DFT results

vdW-DF-cx gives BiGeSbO6 (space group P312, trigonal) a magnetic moment of 0.00 μB/formula unit.
r²SCAN+rVV10 predicts that SrInRuO5 (space group P212121, orthorhombic) has a magnetic moment of 0.00 μB/formula unit.
r²SCAN+rVV10 gives MnAlSb2O6 (space group P1, triclinic) a magnetic moment of 0.00 μB/formula unit.
revPBE predicts that VCrTe3 (space group R-3, rhombohedral) (remark: another spin order may be lower) has a magnetic moment of 5.06 μB/formula unit.
PBEsol+SOC gives Nb3Mn (space group P4/nmm, tetragonal) (remark: not the ground state) a magnetic moment of 2.29 μB/formula unit.
HSE06 gives ZnAlAsSe (space group Pmm2, orthorhombic) a magnetic moment of 0.00 μB/formula unit.
r²SCAN+U predicts that Li2NiMnTi2O8 (space group C2/m) has a magnetic moment of 0.00 μB/formula unit.
r²SCAN+U predicts that Ag8Mn7TeF48 (space group P1, triclinic) (remark: the magnetic order is undecided) has a magnetic moment of 15.00 μB/formula unit.
r2SCAN predicts that Ba2SiSb4 (space group Cm, monoclinic) has a magnetic moment of 0.00 μB/formula unit.
PBEsol predicts that V3FeMn2Ge2N2 (space group Fmm2, orthorhombic) (remark: doubtful; another spin order may be lower) has a magnetic moment of 2.45 μB/formula unit.
r2SCAN predicts that La3B3N (space group R3m, rhombohedral) has a magnetic moment of 0.99 μB/formula unit.
PBEsol predicts that Ce2O2S (space group P-3m1, trigonal) has a magnetic moment of 1.99 μB/formula unit.